According to r²SCAN+rVV10, Rb₂CoCrS₄ in C2/m has a density ρ of 3.31 g/cm³, a formation energy ΔE_cp relative to the most competing phases of 46 meV atom⁻¹ and an energy of cohesion of 3.84 eV per atom.

At the DFT (PBE) level, trirutile-type LiV₂F₆ shows a density ρ of 3.54 g/cm³, a formation energy ΔE_cp relative to the most competing phases of -14 meV atom⁻¹, an energy of cohesion of 4.95 eV per atom and a DOS at the Fermi level of 0.49 per eV per atom.

At the r²SCAN+rVV10 level, Cu4HfS4 in I-42m shows a density ρ of 5.77 g/cm³, a formation energy ΔE_cp relative to the most competing phases of 66 meV atom⁻¹ and an energy of cohesion of 4.64 eV per atom.

According to r2SCAN meta-GGA, MoF₃ in I4/mmm has a density ρ of 3.88 g/cm³, a formation energy ΔE_cp relative to the most competing phases of 17 meV atom⁻¹ and an energy of cohesion of 4.65 eV per atom. Measurements on MoF3 (hexagonal, R-3c) find a density of 4.64 g/cm³ (298 K).

At the r2SCAN meta-GGA level, hcp Zr shows a density ρ of 6.45 g/cm³, an energy of cohesion of 5.68 eV per atom and a DOS at the Fermi level of 0.76 per eV per atom. Measurements on it find a density of 6.44 g/cm³ (298 K) and a cohesive energy of 609 kJ/mol (atomisation enthalpy).

According to r2SCAN meta-GGA, Ba₂SrF₆ in P-3m1 has a density ρ of 4.72 g/cm³, a formation energy ΔE_cp relative to the most competing phases of 14 meV atom⁻¹ and an energy of cohesion of 5.43 eV per atom.

According to r2SCAN meta-GGA, Zr3NbN4 in Pm-3m has a density ρ of 7.50 g/cm³, a formation energy ΔE_cp relative to the most competing phases of 75 meV atom⁻¹ and a DOS at the Fermi level of 0.39 per eV per atom.

At the r2SCAN meta-GGA level, Nb₂WAu₂ in P4/nmm shows a density ρ of 14.66 g/cm³, a formation energy ΔE_cp relative to the most competing phases of 91 meV atom⁻¹, an energy of cohesion of 5.59 eV per atom and a DOS at the Fermi level of 0.48 per eV per atom.

According to optB86b-vdW, MoI2F6 in Fmmm has a density ρ of 4.22 g/cm³, a formation energy ΔE_cp relative to the most competing phases of 21 meV atom⁻¹ and a DOS at the Fermi level of 0.34 per eV per atom.

According to r2SCAN meta-GGA, Cs₂GeTeSe₂ in C2/m has a density ρ of 4.19 g/cm³, a formation energy ΔE_cp relative to the most competing phases of 2 meV atom⁻¹ and an energy of cohesion of 3.08 eV per atom.

At the DFT (PBE) level, La₄O₄Se₃ in Amm2 shows a density ρ of 6.05 g/cm³, a formation energy ΔE_cp relative to the most competing phases of -37 meV atom⁻¹ and an energy of cohesion of 6.24 eV per atom. In experiments on it, the density is 6.19 g/cm³ (single crystal, directly measured density).

According to r²SCAN+D3, RbOH·2H₂O in P4mm has a density ρ of 2.67 g/cm³ and a formation energy ΔE_cp relative to the most competing phases of -15 meV atom⁻¹.

At the DFT (PBE) level, CsSmZnTe₃ in Cmcm shows a density ρ of 5.24 g/cm³ and a formation energy ΔE_cp relative to the most competing phases of -18 meV atom⁻¹. As measured, CsSmZnTe3 (Cmcm) has a density of 5.575 g/cm³ (orthorhombic, 153 K, calculated from X-ray cell).

At the r2SCAN meta-GGA level, Zr7Nb in P-6m2 shows a density ρ of 6.66 g/cm³, a formation energy ΔE_cp relative to the most competing phases of 91 meV atom⁻¹, an energy of cohesion of 5.69 eV per atom and a DOS at the Fermi level of 1.27 per eV per atom.

According to r2SCAN meta-GGA, NbRhIr in Pnma has a density ρ of 14.18 g/cm³, a formation energy ΔE_cp relative to the most competing phases of 33 meV atom⁻¹, an energy of cohesion of 6.91 eV per atom and a DOS at the Fermi level of 0.62 per eV per atom.

According to r2SCAN meta-GGA, La2Mg in I4/mmm has a density ρ of 4.93 g/cm³, an energy of cohesion of 3.28 eV per atom and a DOS at the Fermi level of 0.69 per eV per atom.

At the r2SCAN meta-GGA level, CaAl₂O₄ in I-4 shows a density ρ of 2.75 g/cm³, a formation energy ΔE_cp relative to the most competing phases of 76 meV atom⁻¹ and an energy of cohesion of 6.20 eV per atom. In the lab, CaAl2O4 (P21/c) shows a density of 2.98 g/cm³.

At the r²SCAN+rVV10 level, BaLa₂Ni₂O₇ in I4/mmm shows a density ρ of 7.07 g/cm³, a formation energy ΔE_cp relative to the most competing phases of 6 meV atom⁻¹, an energy of cohesion of 5.99 eV per atom and a DOS at the Fermi level of 0.09 per eV per atom.

At the DFT (PBE) level, rhombohedral perovskite LaAlO₃ shows a density ρ of 6.36 g/cm³, a formation energy ΔE_cp relative to the most competing phases of -21 meV atom⁻¹ and an energy of cohesion of 6.68 eV per atom. In the lab, it shows a density of 6.51 g/cm³ (rhombohedral perovskite).

At the r²SCAN+rVV10 level, Li₂PbCl₆ in R-3 shows a density ρ of 3.50 g/cm³, a formation energy ΔE_cp relative to the most competing phases of 21 meV atom⁻¹ and an energy of cohesion of 3.04 eV per atom.

At the r²SCAN+rVV10 level, LuCdInSe₃ in Cmcm shows a density ρ of 6.65 g/cm³, a formation energy ΔE_cp relative to the most competing phases of 99 meV atom⁻¹ and an energy of cohesion of 3.91 eV per atom.

At the r²SCAN+rVV10 level, AcICl₃ in P2₁/m shows a density ρ of 4.72 g/cm³ and an energy of cohesion of 4.16 eV per atom.

At the r²SCAN+rVV10 level, elpasolite K₂NaCrF₆ shows a density ρ of 3.24 g/cm³, a formation energy ΔE_cp relative to the most competing phases of -49 meV atom⁻¹ and an energy of cohesion of 4.41 eV per atom.

At the r2SCAN meta-GGA level, Hf₃Zr₃TcBi₂ in P-62m shows a density ρ of 10.94 g/cm³, a formation energy ΔE_cp relative to the most competing phases of 31 meV atom⁻¹, an energy of cohesion of 5.57 eV per atom and a DOS at the Fermi level of 0.84 per eV per atom.